Simulation summary

[r2SCAN+rVV10] AgIn3As2Te2 (space group P-4m2): volume-normalized absorption cross section of a small nanosphere in water (400–700 nm) = 8.2 μm²/μm³, volume-normalized absorption cross section of a small nanosphere in water (700–1350 nm) = 1.9 μm²/μm³